DFT results

Mg3TiO2(BO3)2 (Pmc21) by r²SCAN -> bulk modulus 147 GPa
Ti3Cr2Si3 (P63/mcm) by r²SCAN -> bulk modulus 147 GPa
MnSc2S4 (Fd-3m) by r²SCAN -> bulk modulus 76 GPa
YCu2Zn5 (Immm) by r²SCAN -> bulk modulus 94 GPa
Mn3CuAl4 (Pmmm) by r²SCAN -> bulk modulus 100 GPa
Li4PdGeTe (R3m) by r²SCAN -> bulk modulus 36 GPa
MoCr2 (Fd-3m) by r²SCAN -> bulk modulus 273 GPa
Ti2Pd3Pt (Cmmm) by r²SCAN -> bulk modulus 194 GPa
SrCoAuP (P4/nmm) by r²SCAN -> bulk modulus 81 GPa
Ta5N8F (C2/m) by r²SCAN -> bulk modulus 212 GPa
Hf4TaGe3 (I4/mcm) by r²SCAN -> bulk modulus 154 GPa
AgAu6Al (P4/mmm) by r²SCAN -> bulk modulus 145 GPa
LaCo12B6 (R-3m) by r²SCAN -> bulk modulus 209 GPa
Ir3Si (I4/mcm) by r²SCAN -> bulk modulus 321 GPa
Y3As2Se (P-3m1) by r²SCAN -> bulk modulus 81 GPa
wulfenite (PbMoO4) (I41/a) by HSEsol -> bulk modulus 78 GPa; vs observed: bulk modulus 70.8 GPa (wulfenite, single crystal, 298 K, adiabatic)
Sr3Zn4 (Immm) by r²SCAN -> bulk modulus 29 GPa
In3TeIS (P3m1) by PBEsol -> bulk modulus 34 GPa
ScWN3 (Pmc21) by PBEsol -> bulk modulus 187 GPa
PtSc6Se5 (C2/m) by r²SCAN -> bulk modulus 71 GPa
HfFe5B2 (Immm) by r²SCAN -> bulk modulus 207 GPa
CuZn2WO6 (P1) by r²SCAN -> bulk modulus 108 GPa
VRh5Zn2 (I4/mmm) by r²SCAN -> bulk modulus 229 GPa
Cu2Zn3(AsO4)4 (P1) by r2SCAN+U -> bulk modulus 50 GPa